DFT results

With r2SCAN shifted to the HSE06 gap+SOC, we obtain for AlBiNi2Ti2 (I-42d, No. 122) a calculated absorption threshold measured from the band-gap energy of 0.34 eV, a direct absorption onset at α = 10 μm⁻¹ of 1.32 eV, a direct absorption coefficient at 589 nm of 64 per μm and a photovoltaic efficiency limit of a 0.5 μm film from direct optical transitions of 17.1 %.
Calculations on K$_2$Cr$_2$SnO$_6$ (C2/m) with r2SCAN+U shifted to the HSE06 gap yield a refractive index extrapolated to infinite wavelength of 1.87, an ε$_∞$ of 3.48, a real part of the complex refractive index at 589 nm of 1.90, a static electronic birefringence of 0.139, a birefringence Δn at 589 nm of 0.153 and a V$_d$ of 35.
With r2SCAN+SOC, we obtain for BaAu$_2$Se$_2$ (I4$_1$/amd) a σ$_a$/τ (undoped, 900 K) of 0.00052 ×10¹⁸ per Ω m s and an undoped electrical conductivity over relaxation time along the c axis at 900 K of 0.00063 ×10¹⁸ per Ω m s.
When Zn2SiO4 (rhombohedral, R-3) is measured, the size of the birefringence is 0.02. When Zn2SiO4 (willemite) is measured, the refractive index is 1.691 (natural mineral). With r2SCAN+D3(BJ)-ATM, we obtain for Zn2SiO4 (I-42d) a lowest optical-branch frequency at the BZ center (negative for an imaginary mode) of 102.0 1/cm, an orientationally averaged electronic relative permittivity ε$_r$,∞ of 3.215, a long-wavelength index of refraction (isotropic average) of 1.793 and a Δn (n$_e$ − n$_o$) of -0.021.
With r2SCAN, we obtain for orthorhombic distrontium silicide a shear elastic modulus of 18.7 GPa, an E-modulus of 46.6 GPa, a Poisson's ratio ν of 0.25, a crystal density of 3.37 g/cc, an inverse volume compressibility of 30.4 GPa and a universal anisotropy factor A$_U$ of 0.24.
With r2SCAN, we obtain for the (10-11) surface plane of Sr$_2$Pd$_3$Ge (R-3m) (half a plane of Pd termination above Sr) a workfunction of 2.48 eV.
With r2SCAN+SOC, we obtain for CaPtSi$_3$ (I4mm) (remark: The undoped crystal's own electrons and holes change the coefficient by 10 μV/K or more up to 10²¹ per cm³ at 300 K, up to 10²¹ at 600 K and up to 10²¹ at 900 K, and the second set's often at heavier doping and lower temperature too. Those values, of which some even have their sign reversed, hang on the overlap, and on giving electrons and holes the same relaxation time) a Seebeck coefficient S$_a$ of the undoped material at 300 K of -3 μV/K, a Seebeck coefficient S$_a$ of the undoped material at 600 K of -5 μV/K, a Seebeck coefficient S$_a$ of the undoped material at 900 K of -8 μV/K, an intrinsic S$_{cc}$(300 K) of 3 μV/K, an intrinsic S$_{cc}$(600 K) of 5 μV/K and an intrinsic S$_{cc}$(900 K) of 8 μV/K.
Calculations on Ba$_2$InGa$_3$Ge$_4$ (P-4m2) with r2SCAN yield a small-sphere absorption in water over the 400–700 nm range of 11 μm²/μm³ and a small-sphere absorption in water over the 700–1350 nm range of 4.9 μm²/μm³.
With r2SCAN, we obtain for BaSrCa2Pt (P4/mmm) an average net Bader charge per Ba atom of 0.84 e, an average net Bader charge per Sr atom of -0.15 e, an average net Bader charge per Ca atom of 1.00 e and an average net Bader charge per Pt atom of -2.69 e.
Calculations on the Si (110)/MoSi$_2$ interface, with Zn segregated at the interface with r2SCAN yield a γ$_{int}$ of 1.72 J m-2.
Calculations on Mg$_5$Au$_4$Sn (P4/mmm) with r2SCAN yield a plasma frequency of 7.90 eV, an rms Fermi velocity ⟨v_F²⟩^(1/2) of 12.5 ×10⁵ m/s, a ρ$_0$ × λ of 10.3 ×10⁻¹⁶ Ω m², a lowest plasma frequency ω$_p$ of 6.92 eV, a largest intraband plasma frequency of 8.35 eV and a resistivity–mean free path product along the best axis of 9.38 ×10⁻¹⁶ Ω m².
Calculations on Ca$_2$IrPt$_3$Sn$_4$ (P-4m2) with r2SCAN yield a per-atom electron population of the occupied Sn(5p) states of 2.9 and an occupied Sn 5p band centre relative to E$_F$ of -3.67 eV.
With r2SCAN+U, we obtain for Fe9Ti7O24 (P1) a pressure derivative of the band gap of -17.7 meV/GPa, a calculated derivative of the band gap with respect to ln V of 3.23 eV, a calculated logarithmic volume derivative of the minimum direct bandgap of 2.96 eV, a logarithmic volume derivative of the magnetic moment of 0.09 and an inverse volume compressibility of 183 GPa.
Calculations on CaMg$_8$Pd$_4$ (I4/mmm) with r2SCAN yield a Fermi-level DOS projected onto Ca 3d orbitals (per eV per Ca atom) of 0.67 and a Fermi-level DOS projected onto Pd 4d orbitals (per eV per Pd atom) of 0.12.
With r2SCAN+rVV10 with HSE06 band edges, we obtain for a Si substitutional on P (Si$_\text{P}$) in germanium diphosphide (Pbam) (4h site at (0.11, 0.61, 0.5)) a (0/1-) thermodynamic transition level above the valence band edge of 0.79 eV and a (0/1-) thermodynamic transition level below the conduction band edge of 0.85 eV.
Calculations on C$_{14}$H$_{18}$Br$_2$I$_2$N$_2$ (P-1) with r2SCAN yield a non-SOC r2SCAN band gap of 2.72 eV.
Calculations on Ti$_5$NbBi$_2$ (I4/mmm) with r2SCAN yield a plasma frequency of 2.18 eV, an rms Fermi velocity ⟨v_F²⟩^(1/2) of 1.95 ×10⁵ m/s, a ρ$_0$ × λ of 22.1 ×10⁻¹⁶ Ω m², a lowest plasma frequency ω$_p$ of 1.87 eV, a largest intraband plasma frequency of 2.70 eV and a resistivity–mean free path product along the best axis of 15.6 ×10⁻¹⁶ Ω m².
With r2SCAN, we obtain for MgNb$_2$Pt$_9$ (P4/mmm) a minimum niobium–platinum bond distance d$_{min}$ of 2.71 angstrom, a NN Pt–Pt separation of 2.78 angstrom and a minimum magnesium–platinum bond distance d$_{min}$ of 2.80 angstrom.
With r2SCAN, we obtain for LaFeGe (P4/nmm) an electric field gradient V$_{zz}$ at La of 4.39 ×10²¹ V/m², a η of the EFG at La of 0.39, a magnitude of C$_Q$(La) of 21.9 MHz, a highest ν$_{NQR}$(La) of 4.61 MHz, an electric field gradient V$_{zz}$ at Fe of 1.05 ×10²¹ V/m² and a η of the EFG at Fe of 0.08.
With r2SCAN+U, we obtain for Fr3Co2F7 (I4/mmm) a minimum cobalt–fluorine bond distance d$_{min}$ of 1.99 angstrom and a minimum francium–fluorine bond distance d$_{min}$ of 3.04 angstrom.
Calculations on K$_2$GeOS$_2$ (P2$_1$/c) with r2SCAN yield a net magnetization of 0.00 μ_B/atom.
With r2SCAN+rVV10 shifted to the HSE06 gap, we obtain for C$_8$H$_{26}$O$_4$Pt$_2$ (P-1) a direct absorption onset at α = 1 μm⁻¹ of 4.92 eV, a calculated absorption threshold measured from the band-gap energy of 0.17 eV, a direct absorption onset at α = 10 μm⁻¹ of 5.93 eV, a direct absorption coefficient at 589 nm of 0.00 per μm and a photovoltaic efficiency limit of a 0.5 μm film from direct optical transitions of 0.0 %.
With HSE06, we obtain for a Zn–C defect pair (Zn$_\text{Al}$–C$_\text{N}$) in wurtzite aluminum nitride a metastable (2+/1+) thermodynamic transition level above the valence band edge of 1.45 eV, a metastable (2+/1+) thermodynamic transition level below the conduction band edge of 4.15 eV, a metastable (1+/0) thermodynamic transition level above the valence band edge of 0.52 eV and a metastable (1+/0) thermodynamic transition level below the conduction band edge of 5.08 eV.
Calculations on ZnMgPtSb (F-43m) with PBEsol yield a lowest optical-branch frequency at the BZ center (negative for an imaginary mode) of 50.92 1/cm.
With r2SCAN, we obtain for Sc2RhPd (P4/mmm) a minimum scandium–rhodium bond distance d$_{min}$ of 2.79 angstrom and a minimum scandium–palladium bond distance d$_{min}$ of 2.84 angstrom.
Calculations on VReTe4 (Cm) (at 4 GPa) with rVV10 yield an electronic DOS in a window of about ±0.2 eV centered on the Fermi energy of 0.487 states/eV per atom.
With HSE06, we obtain for W$_2$IrPt (Pmmm) (remark: doubtful: it includes the strain energy of another functional's geometry) a ΔH$_f$ of -0.28 eV atom⁻¹.
With HSE06+D3(BJ), we obtain for C$_8$H$_7$BrO$_2$ (P-1) (-2% equibiaxial strain in (001)) (remark: doubtful) a directional harmonic mean hole mass ⟨1/m$_h$*⟩⁻¹ of 2.667 mₑ.
Calculations on SrGa$_2$As$_2$O$_7$ (R32) with r2SCAN yield a per-atom electron population of the occupied As(4p) states of 1.7, a barycentre of the filled part of the As 4p band referenced to the valence band edge E$_v$ of -3.50 eV, a per-atom electron population of the occupied O(2p) states of 5.0 and a barycentre of the filled part of the O 2p band referenced to the valence band edge E$_v$ of -2.74 eV.
With r2SCAN+U shifted to the HSE06 gap, we obtain for SrNi2Sn2O7 (I4/mmm) a direct absorption onset at α = 1 μm⁻¹ of 4.01 eV, a calculated absorption threshold measured from the band-gap energy of 0.75 eV, a direct absorption onset at α = 10 μm⁻¹ of 5.17 eV, a direct absorption coefficient at 589 nm of 0.00 per μm and a photovoltaic efficiency limit of a 0.5 μm film from direct optical transitions of 0.1 %.
With LDA, we obtain for an atomically thin sheet of ZrSnTe$_4$ (P2/m) (1L) an energy of cleavage of 0.32 J m-2.
With r2SCAN, we obtain for the (0001) surface plane of HfCo$_6$Ge$_6$ (P6/mmm) (half a plane of Ge termination above Ge) a γ$_{surf}$ of 1.77 J m-2.